Simulation summary

Crystal & Space group & Functional & Remark & Magnetic moment per formula unit [μB] \\
\hline
K4Ac3PuTe8 & R-3m & r2SCAN+rVV10 & - & 5.00 \\
AlErNi & P-62m & r²SCAN & 4f moments left out & 0.00 \\
Ba5In2Sb & I4/mcm & r2SCAN+rVV10 & the magnetic order is undecided & 1.13 \\
In$_5$TiZr$_4$ & P4/mmm & r²SCAN & - & 0.00 \\
Fe$_4$NbTi & P-3m1 & r²SCAN & doubtful & 6.78 \\
Bi$_2$MoO$_6$ & Aea2 & HSE & - & 0.00 \\
AlHf$_3$Ni$_4$Sn$_3$Ta & P-42m & r²SCAN & - & 0.00 \\
B$_2$BaRu$_2$ & I4/mmm & r²SCAN & - & 0.00 \\
molybdenum trifluoride (MoF$_3$) & Pm-3m & AM05 & other calculations of this phase find no net moment & 2.90 \\
lithium metatitanate (Li$_2$TiO$_3$) & R-3c & HSE & - & 0.00 \\
Cr19S30 & P-1 & r²SCAN & - & 54.00 \\
IrNiSn & P6$_3$/mmc & r²SCAN & - & 0.00 \\
K$_5$Na$_3$O$_4$ & P-42m & HSE & - & 0.00 \\
KAu$_{2}$Zn$_{2}$ & P-3m1 & r²SCAN & - & 0.00 \\
Ag$_2$In$_2$SeTe$_3$ & C2 & r2SCAN+rVV10 & - & 0.00 \\
Ca7LaCo8N8 & P-4m2 & r²SCAN & - & 0.00 \\